{"compound": "MgNiRh2B", "space_group": "P4/mmm", "method": "r²SCAN", "states at the Fermi level per eV per atom of its element (Ni 3d)": 0.70, "states at the Fermi level per eV per atom of its element (Rh 4d)": 0.56, "states at the Fermi level per eV per atom of its element (B 2p)": 0.044}
{"compound": "amorphous Si56Ge26P10B8 oxide", "method": "r2SCAN+rVV10", "remark": "a learned potential made the glass", "density [g/cm³]": 2.656, "Young's modulus [GPa]": 57.343, "mean coordination of the cations": 3.965, "mean bond length [Å]": 1.633, "formation energy [eV/atom]": -2.526}
{"compound": "F6PtZn", "space_group": "R-3", "system": "vacancy on the F sublattice, defect formation energy minimized over growth conditions", "method": "r2SCAN with HSE06 band edges", "formation energy with Fermi level in mid gap [eV]": 1.53}
{"compound": "O8Sr6Zr", "space_group": "Fm-3m", "system": "Sr antisite on the Zr site", "method": "r2SCAN with HSE06 band edges", "transition level above valence band (-1/-2) [eV]": 1.81, "transition level below conduction band (-1/-2) [eV]": 3.49}
{"compound": "Au3CuGa4Sr2", "space_group": "C222", "system": "neutral vacancy on the Au sublattice (4-fold site), 30-atom simulation cell, with respect to the elemental phases", "method": "AM05", "remark": "doubtful: it includes the strain energy of another functional's geometry", "defect formation energy [eV]": 1.10}
{"compound": "Y2AuGa3", "space_group": "Cm", "method": "r²SCAN", "remark": "metallic, and in good metals electrons carry most of the heat", "bulk over shear modulus": 1.70, "longitudinal sound speed [km/s]": 4.47, "transverse sound speed [km/s]": 2.57, "mean sound speed [km/s]": 2.85, "Debye temperature [K]": 311, "minimum lattice thermal conductivity [W/(m K)]": 0.72}
{"compound": "CdIn2O6Sn", "space_group": "R3", "method": "DFT-LDA", "theoretical widest gap near the Fermi level [eV]": 0.790, "theoretical gap between filled and empty levels [eV]": 0.790}
{"compound": "Ca3Cu6Zn2", "space_group": "Im-3m", "method": "r²SCAN", "electrons outside the atoms per formula unit": 0.27}
{"compound": "ordered Mg0.2Cd0.8Se", "space_group": "I-4", "system": "n-type carriers", "method": "HSE06 + SOC", "highest power factor over relaxation time (300 K) [×10¹⁰ W/(m K² s)]": 1.5, "highest power factor over relaxation time (600 K) [×10¹⁰ W/(m K² s)]": 4.1, "highest power factor over relaxation time (900 K) [×10¹⁰ W/(m K² s)]": 7.4}
{"compound": "In4Ga5Sn2", "space_group": "P2/m", "system": "119Sn Mössbauer spectrum", "method": "r²SCAN", "isomer shift against CaSnO3 or SnO2 (Sn) [mm/s]": 2.70, "quadrupole splitting (Sn) [mm/s]": 0.66, "field gradient Vzz (Sn) [×10²¹ V/m²]": -7.59, "field gradient's asymmetry (Sn)": 0.55}
{"compound": "NiCuAl4", "space_group": "P3m1", "method": "PET-OMat-S (machine-learned potential)", "elastic constant C44 [GPa]": 43.80, "Poisson's ratio (Hill average)": 0.332, "longitudinal speed of sound in a polycrystal [km/s]": 5.952, "transverse speed of sound in a polycrystal [km/s]": 2.986, "elastic Debye temperature [K]": 412.1}
{"compound": "HfNa2Se4Sn", "space_group": "P2/m", "method": "r2SCAN+rVV10", "absorption of a small sphere in water (400 to 700 nm) [μm²/μm³]": 8.8, "absorption of a small sphere in water (700 to 1350 nm) [μm²/μm³]": 0.72}
{"compound": "sinoite (disilicon dinitride oxide)", "system": "oxygen–silicon divacancy", "method": "HSE", "net spin moment (charge -1) [μB]": 1, "net spin moment (charge -2) [μB]": 0}
{"compound": "Mn2AsP", "space_group": "P-6m2", "method": "r2SCAN + SOC", "magnetic anisotropy energy [meV per magnetic atom]": -0.25}
{"compound": "AlGeI", "space_group": "Cmcm", "method": "r2SCAN + SOC", "valence spin splitting [meV]": 0.00, "valence spin splitting coefficient α [eV Å]": 0.00, "conduction spin splitting [meV]": 0.00, "conduction spin splitting coefficient α [eV Å]": 0.00}
{"compound": "Ca4N4Zr", "space_group": "P-1", "method": "the study of doping limits (r2SCAN, against HSE06's band edges)", "n-type doping limit below the conduction-band bottom [eV]": -0.39, "p-type doping limit above the valence-band top [eV]": 0.78}
{"compound": "DyS8Sm3Tl4", "space_group": "R-3m", "method": "r2SCAN+rVV10", "remark": "4f levels left out", "energy above hull [meV/atom]": 2, "density [g/cm³]": 6.60, "formation energy with spin-orbit coupling [eV/atom]": -1.678}
{"compound": "Mg3GaBi2", "space_group": "C2/m", "method": "r2SCAN+rVV10", "plasma frequency [eV]": 4.04, "rms Fermi velocity [×10⁵ m/s]": 7.18, "resistivity times mean free path [×10⁻¹⁶ Ω m²]": 24.3, "lowest plasma frequency [eV]": 3.10, "highest plasma frequency [eV]": 4.72, "resistivity times mean free path along best axis [×10⁻¹⁶ Ω m²]": 20.4}
{"compound": "B2Dy5F9O6", "space_group": "C2/c", "method": "r²SCAN", "bulk modulus [GPa]": 133}
{"compound": "c-trizirconium tetranitride", "system": "neutral vacancy on the N sublattice, N-rich chemical potentials", "method": "r²SCAN", "unrelaxed formation energy [eV]": 3.29}
{"compound": "aluminum arsenide (111)B covered by aluminum phosphide (111)A, fit 4", "method": "HSE", "remark": "not checked against measurements", "valence offset (film less substrate) [eV]": -0.71, "conduction offset (film less substrate) [eV]": -0.43}
{"compound": "Ag2HgSiS4", "space_group": "Pmn21", "system": "(010) surface, ending in Ag2S2 over SiS, from the bulk band edges", "method": "r²SCAN", "surface ionization energy [eV]": 5.53}
{"compound": "NaCl-type thallous bromide", "method": "HSE", "theoretical least direct gap [eV]": 2.71, "theoretical band gap with spin-orbit coupling [eV]": 2.47, "theoretical least direct gap with spin-orbit coupling [eV]": 2.47, "experimental value": "TlBr (CsCl type, Pm-3m): band gap 2.7 eV (approximate); TlBr (Pm-3m): smallest direct gap 3.02 eV"}
{"compound": "Ca5S6Sr", "space_group": "C2/m", "system": "(010) facet, 18.1-Å-thick slab", "method": "GGA-PBEsol", "theoretical band gap [eV]": 1.75}